Formula  Symmetry  System  Method  Remark  Result
BaBiO4B  #62  holes  r2SCAN with spin–orbit coupling  The holes are so heavy that they may hop rather than move in bands, which the calculation assumes  Seebeck coefficient at 900 K and a carrier concentration of 1e+18 cm⁻³ 857 uV/K; Seebeck coefficient at 900 K and a carrier concentration of 1e+19 cm⁻³ 659 uV/K; Seebeck coefficient at 900 K and a carrier concentration of 1e+20 cm⁻³ 460 uV/K; Seebeck coefficient at 900 K and a carrier concentration of 1e+21 cm⁻³ 262 uV/K
Ruddlesden-Popper barium orthoplumbate  #139  n-type carriers  HSE06 with spin–orbit coupling  -  Seebeck coefficient at 900 K and a carrier concentration of 1e+18 cm⁻³ -534 uV/K; Seebeck coefficient at 900 K and a carrier concentration of 1e+19 cm⁻³ -338 uV/K; Seebeck coefficient at 900 K and a carrier concentration of 1e+20 cm⁻³ -160 uV/K
lithium closo-decaborate (Li2B10H10)  #181  holes  HSE06 with spin–orbit coupling  The holes are so heavy that they may hop rather than move in bands, which the calculation assumes  Seebeck coefficient at 900 K and a carrier concentration of 1e+18 cm⁻³ 898 uV/K; Seebeck coefficient at 900 K and a carrier concentration of 1e+19 cm⁻³ 700 uV/K; Seebeck coefficient at 900 K and a carrier concentration of 1e+20 cm⁻³ 501 uV/K; Seebeck coefficient at 900 K and a carrier concentration of 1e+21 cm⁻³ 302 uV/K
lithium tetraborate (Li2B4O7)  #110  n-type carriers  HSE06 with spin–orbit coupling  -  Seebeck coefficient at 900 K and a carrier concentration of 1e+18 cm⁻³ -587 uV/K; Seebeck coefficient at 900 K and a carrier concentration of 1e+19 cm⁻³ -390 uV/K; Seebeck coefficient at 900 K and a carrier concentration of 1e+20 cm⁻³ -201 uV/K; Seebeck coefficient at 900 K and a carrier concentration of 1e+21 cm⁻³ -55 uV/K
Ca2Hf7O16 (calcium hafnium oxide)  #148  n-type carriers  HSE06 with spin–orbit coupling  -  Seebeck coefficient at 900 K and a carrier concentration of 1e+18 cm⁻³ -774 uV/K; Seebeck coefficient at 900 K and a carrier concentration of 1e+19 cm⁻³ -575 uV/K; Seebeck coefficient at 900 K and a carrier concentration of 1e+20 cm⁻³ -376 uV/K; Seebeck coefficient at 900 K and a carrier concentration of 1e+21 cm⁻³ -173 uV/K
GaInAg2Te2Se2  #5  n-type carriers  HSE06 with spin–orbit coupling  -  Seebeck coefficient at 900 K and a carrier concentration of 1e+18 cm⁻³ -356 uV/K; Seebeck coefficient at 900 K and a carrier concentration of 1e+19 cm⁻³ -176 uV/K; Seebeck coefficient at 900 K and a carrier concentration of 1e+20 cm⁻³ -67 uV/K
Na4SnS4  P-421c  electrons  HSE06 with spin–orbit coupling  -  Seebeck coefficient at 900 K and a carrier concentration of 1e+18 cm⁻³ -497 uV/K; Seebeck coefficient at 900 K and a carrier concentration of 1e+19 cm⁻³ -302 uV/K; Seebeck coefficient at 900 K and a carrier concentration of 1e+20 cm⁻³ -128 uV/K
reedmergnerite (NaSi3BO8)  -  n-type carriers  r2SCAN with spin–orbit coupling  -  Seebeck coefficient at 900 K and a carrier concentration of 1e+18 cm⁻³ -550 uV/K; Seebeck coefficient at 900 K and a carrier concentration of 1e+19 cm⁻³ -353 uV/K; Seebeck coefficient at 900 K and a carrier concentration of 1e+20 cm⁻³ -168 uV/K
Y2SiP4O15  #18  n-type carriers  r2SCAN with spin–orbit coupling  -  Seebeck coefficient at 900 K and a carrier concentration of 1e+18 cm⁻³ -558 uV/K; Seebeck coefficient at 900 K and a carrier concentration of 1e+19 cm⁻³ -361 uV/K; Seebeck coefficient at 900 K and a carrier concentration of 1e+20 cm⁻³ -175 uV/K; Seebeck coefficient at 900 K and a carrier concentration of 1e+21 cm⁻³ -36 uV/K
MgGeF6  R-3  electrons  r2SCAN with spin–orbit coupling  -  Seebeck coefficient at 900 K and a carrier concentration of 1e+18 cm⁻³ -582 uV/K; Seebeck coefficient at 900 K and a carrier concentration of 1e+19 cm⁻³ -385 uV/K; Seebeck coefficient at 900 K and a carrier concentration of 1e+20 cm⁻³ -196 uV/K; Seebeck coefficient at 900 K and a carrier concentration of 1e+21 cm⁻³ -61 uV/K
barium samarium niobate (Ba2SmNbO6)  #225  holes  HSE06  -  Seebeck coefficient at 900 K and a carrier concentration of 1e+18 cm⁻³ 871 uV/K; Seebeck coefficient at 900 K and a carrier concentration of 1e+19 cm⁻³ 672 uV/K; Seebeck coefficient at 900 K and a carrier concentration of 1e+20 cm⁻³ 474 uV/K; Seebeck coefficient at 900 K and a carrier concentration of 1e+21 cm⁻³ 278 uV/K
LaPtSbO6  P312  holes  r2SCAN with spin–orbit coupling  The holes are so heavy that they may hop rather than move in bands, which the calculation assumes  Seebeck coefficient at 900 K and a carrier concentration of 1e+18 cm⁻³ 853 uV/K; Seebeck coefficient at 900 K and a carrier concentration of 1e+19 cm⁻³ 655 uV/K; Seebeck coefficient at 900 K and a carrier concentration of 1e+20 cm⁻³ 456 uV/K; Seebeck coefficient at 900 K and a carrier concentration of 1e+21 cm⁻³ 255 uV/K
ZnHfN2 (zinc hafnium nitride)  #122  n-type carriers  HSE06 with spin–orbit coupling  -  Seebeck coefficient at 900 K and a carrier concentration of 1e+18 cm⁻³ -577 uV/K; Seebeck coefficient at 900 K and a carrier concentration of 1e+19 cm⁻³ -380 uV/K; Seebeck coefficient at 900 K and a carrier concentration of 1e+20 cm⁻³ -194 uV/K; Seebeck coefficient at 900 K and a carrier concentration of 1e+21 cm⁻³ -75 uV/K
Ga5P3Se3  #25  n-type carriers  r2SCAN with spin–orbit coupling  -  Seebeck coefficient at 900 K and a carrier concentration of 1e+18 cm⁻³ -553 uV/K; Seebeck coefficient at 900 K and a carrier concentration of 1e+19 cm⁻³ -366 uV/K; Seebeck coefficient at 900 K and a carrier concentration of 1e+20 cm⁻³ -218 uV/K; Seebeck coefficient at 900 K and a carrier concentration of 1e+21 cm⁻³ -114 uV/K
strontium scandate (SrSc2O4)  #227  n-type carriers  HSE06 with spin–orbit coupling  -  Seebeck coefficient at 900 K and a carrier concentration of 1e+18 cm⁻³ -681 uV/K; Seebeck coefficient at 900 K and a carrier concentration of 1e+19 cm⁻³ -483 uV/K; Seebeck coefficient at 900 K and a carrier concentration of 1e+20 cm⁻³ -289 uV/K; Seebeck coefficient at 900 K and a carrier concentration of 1e+21 cm⁻³ -122 uV/K
Ba4Zn3F14  P-62m  electrons  HSE06 with spin–orbit coupling  -  Seebeck coefficient at 900 K and a carrier concentration of 1e+18 cm⁻³ -563 uV/K; Seebeck coefficient at 900 K and a carrier concentration of 1e+19 cm⁻³ -366 uV/K; Seebeck coefficient at 900 K and a carrier concentration of 1e+20 cm⁻³ -179 uV/K
arsenic pentasulfide (As2S5)  #15  n-type carriers  HSE06 with spin–orbit coupling  -  Seebeck coefficient at 900 K and a carrier concentration of 1e+18 cm⁻³ -732 uV/K; Seebeck coefficient at 900 K and a carrier concentration of 1e+19 cm⁻³ -534 uV/K; Seebeck coefficient at 900 K and a carrier concentration of 1e+20 cm⁻³ -337 uV/K; Seebeck coefficient at 900 K and a carrier concentration of 1e+21 cm⁻³ -148 uV/K
LaTiNbO6  C2  holes  r2SCAN with spin–orbit coupling  -  Seebeck coefficient at 900 K and a carrier concentration of 1e+18 cm⁻³ 850 uV/K; Seebeck coefficient at 900 K and a carrier concentration of 1e+19 cm⁻³ 651 uV/K; Seebeck coefficient at 900 K and a carrier concentration of 1e+20 cm⁻³ 453 uV/K; Seebeck coefficient at 900 K and a carrier concentration of 1e+21 cm⁻³ 258 uV/K
Cs2LiScI6 (cesium lithium scandium iodide)  #164  holes  HSE06 with spin–orbit coupling  -  Seebeck coefficient at 900 K and a carrier concentration of 1e+18 cm⁻³ 756 uV/K; Seebeck coefficient at 900 K and a carrier concentration of 1e+19 cm⁻³ 558 uV/K; Seebeck coefficient at 900 K and a carrier concentration of 1e+20 cm⁻³ 361 uV/K; Seebeck coefficient at 900 K and a carrier concentration of 1e+21 cm⁻³ 176 uV/K
AuAsO4  #15  n-type carriers  HSE06 with spin–orbit coupling  -  Seebeck coefficient at 900 K and a carrier concentration of 1e+18 cm⁻³ -830 uV/K; Seebeck coefficient at 900 K and a carrier concentration of 1e+19 cm⁻³ -631 uV/K; Seebeck coefficient at 900 K and a carrier concentration of 1e+20 cm⁻³ -433 uV/K; Seebeck coefficient at 900 K and a carrier concentration of 1e+21 cm⁻³ -235 uV/K
SmSF  #129  holes  HSE06  -  Seebeck coefficient at 900 K and a carrier concentration of 1e+18 cm⁻³ 707 uV/K; Seebeck coefficient at 900 K and a carrier concentration of 1e+19 cm⁻³ 509 uV/K; Seebeck coefficient at 900 K and a carrier concentration of 1e+20 cm⁻³ 313 uV/K; Seebeck coefficient at 900 K and a carrier concentration of 1e+21 cm⁻³ 140 uV/K
C6H3KN2O4  #9  n-type carriers  r2SCAN with spin–orbit coupling  -  Seebeck coefficient at 900 K and a carrier concentration of 1e+18 cm⁻³ -746 uV/K; Seebeck coefficient at 900 K and a carrier concentration of 1e+19 cm⁻³ -547 uV/K; Seebeck coefficient at 900 K and a carrier concentration of 1e+20 cm⁻³ -349 uV/K; Seebeck coefficient at 900 K and a carrier concentration of 1e+21 cm⁻³ -152 uV/K
Pd2Ni2Ti2HfAs4  #6  holes  r2SCAN with spin–orbit coupling  The undoped crystal's own electrons and holes change the coefficient by 10 μV/K or more up to 10²⁰ per cm³ at 300 K, up to 10²¹ at 600 K and up to 10²¹ at 900 K, and the second set's often at heavier doping and lower temperature too. Those values, of which some even have their sign reversed, hang on the overlap, and on giving electrons and holes the same relaxation time. r2SCAN can close a real gap. HSE06 gives these bands no gap  Seebeck coefficient at 900 K and a carrier concentration of 1e+18 cm⁻³ 7 uV/K; Seebeck coefficient at 900 K and a carrier concentration of 1e+19 cm⁻³ 7 uV/K; Seebeck coefficient at 900 K and a carrier concentration of 1e+20 cm⁻³ 11 uV/K; Seebeck coefficient at 900 K and a carrier concentration of 1e+21 cm⁻³ 36 uV/K
Na2SnC4O8  #15  holes  HSE06 with spin–orbit coupling  -  Seebeck coefficient at 900 K and a carrier concentration of 1e+18 cm⁻³ 793 uV/K; Seebeck coefficient at 900 K and a carrier concentration of 1e+19 cm⁻³ 595 uV/K; Seebeck coefficient at 900 K and a carrier concentration of 1e+20 cm⁻³ 396 uV/K; Seebeck coefficient at 900 K and a carrier concentration of 1e+21 cm⁻³ 192 uV/K